Calculated properties

1. rhombohedral Ba2CaZn3O3S3 (space group R3, no. 146): r2SCAN lowest Γ-point phonon frequency excluding acoustic modes (imaginary reported as negative) 58.82 cm⁻¹, relative permittivity εr (electronic contribution, averaged over directions) 4.617, long-wavelength index of refraction (isotropic average) 2.149, birefringence (ne − no) -0.210
2. Na2MgSi5O12 (space group P2/c), Mg on Si's site, site 2f at 0.5 0.85 0.25, in the growth that favours it most: r²SCAN with HSE06 band edges (remark: further charges may be stable) defect formation energy with EF halfway between the VBM and CBM -0.60 eV
3. PtAsSe4 (space group C2/m): r²SCAN+rVV10 Drude plasma frequency 2.47 eV, root-mean-square Fermi velocity 3.47 ×10⁵ m/s, bulk resistivity × electron mean free path 29.9 ×10⁻¹⁶ Ω m², smallest intraband plasma frequency 1.52 eV, largest principal plasma frequency 3.04 eV, product of resistivity and electron mean free path along the most favourable axis 21.5 ×10⁻¹⁶ Ω m²
4. monoclinic Ca3AgAu (space group Pm, no. 6): r2SCAN average QTAIM charge of Ca 1.23 e, average QTAIM charge of Ag -1.55 e, average QTAIM charge of Au -2.15 e
5. monoclinic CoInRu4 (space group Pm, no. 6): r2SCAN calculated E_gap 0.00 eV
6. orthorhombic WCrNiIr (space group Pmmm, no. 47): r2SCAN magnetic moment 0.25 μB/atom
7. Ca3MgTe4 (space group Cmmm): r²SCAN+rVV10 magnetic moment 0.00 μB/atom
8. triclinic C18H16O4S2 (space group P-1, no. 2): r²SCAN+rVV10 ratio of bulk modulus to shear modulus 2.29, P-wave velocity VP 3.69 km/s, speed of sound (transverse waves) 1.94 km/s, average sound velocity 2.17 km/s, Debye characteristic temperature 307 K, glass limit of κ_lat 0.95 W/m·K
9. hexagonal K3Cr2Br9 (space group P63/m, no. 176): r²SCAN+U+rVV10 heat of formation -1.42 eV per atom
10. hexagonal RuBe2 (space group P63/mmc, no. 194): r2SCAN interband contribution to ε2 at 0.5 eV 91, interband contribution to ε2 at 0.75 eV 70, interband contribution to ε2 at 1 eV 48, interband contribution to ε2 at 1.25 eV 39, interband contribution to ε2 at 1.5 eV 37, interband contribution to ε2 at 2 eV 30
11. monoclinic Cu2CdSnSe3S (space group Cm, no. 8): HSE03 calculated direct gap Eg,dir 0.630 eV
12. monoclinic La2C2Cl (space group C2/c, no. 15): r²SCAN+rVV10 D_calc 5.41 g/cm3, formation energy ΔEcp relative to the most competing phases -52 meV/atom, cohesive energy per atom 6.22 eV per atom, N(EF) 0.28 per eV per atom
13. orthorhombic strontium orthogermanate (space group Pna21, no. 33), Sr self-interstitial (Sr_i), in the growth regime where the defect forms most readily: r²SCAN with HSE06 band edges (remark: further charges may be stable) formation energy in the +2 charge state with the Fermi level at the valence band maximum -3.31 eV
14. tetragonal lanthanum vanadate (space group I41/a, no. 88): r2SCAN C11 201 GPa, C12 115 GPa, C13 99.8 GPa, C33 188 GPa, C44 51.0 GPa, C66 59.7 GPa
15. monoclinic SrLaAsSe (space group P2/m, no. 10): HSE06 calculated E_gap 0.42 eV
16. tetragonal NiCu3Zn4 (space group P4/mmm, no. 123): r2SCAN Ni 3d partial density of states at the Fermi level per eV per Ni atom 0.54, Cu 3d partial density of states at the Fermi level per eV per Cu atom 0.071, Zn 3d partial density of states at the Fermi level per eV per Zn atom 0.008
17. triclinic ZnAl2Se3S (space group P1, no. 1): r2SCAN lattice vibrational free energy at 50 K 39 meV/atom, lattice vibrational free energy at 100 K 36 meV/atom, lattice vibrational free energy at 200 K 19 meV/atom, lattice vibrational free energy at 298 K -8 meV/atom, lattice vibrational free energy at 600 K -131 meV/atom, lattice vibrational free energy at 1000 K -353 meV/atom
18. rhombohedral In6AlP5As2 (space group R3m, no. 160): PBEsol (remark: without LO-TO splitting) top zone-centre optical mode 426 cm⁻¹
19. MnGaAlS4 (space group P3m1): r²SCAN+rVV10 maximum magnetic moment on an individual atom 4.28 μ_B, magnetisation μ0M 0.00 T, energy advantage of parallel spin alignment over the best alternative arrangement -17 meV per magnetic atom
20. cubic strontium ferrate(IV), +1.5% [001] uniaxial strain: r²SCAN+rVV10 DOS near EF (about ±0.2 eV) 0.165 states/eV per atom, near-EF spin polarization 14.83 %, highest spin moment of any atom 3.363 μ_B, E_strain 1.410 meV/atom, applied uniaxial stress (σ > 0 for tension) 2.917 GPa [experimental value: unstrained SrFeO3 (perovskite, Pm-3m): ordered moment = 2.7 μB (for Fe, 77 K, helical spin structure)]
21. 1L-PtSeS/1L-HfSeS: r²SCAN+rVV10 interlayer binding energy per unit area 14.31 meV Å⁻², interlayer distance 3.287 Å, interface dipole Δ 0.037 eV
22. M'-lutetium tantalate (space group P2/c, no. 13), Lu self-interstitial (Lu_i): r²SCAN with HSE06 band edges (2+/3+) defect level above the top of the valence band 4.09 eV, (2+/3+) defect level below the bottom of the conduction band 1.66 eV
23. monoclinic Sn2P3O10 (space group P21/m, no. 11): r2SCAN heat of formation -2.04 eV per atom
24. InN0.033P0.967 (space group P63mc, no. 186), substitutionally disordered alloy: HSE06 calculated E_gap 1.25 eV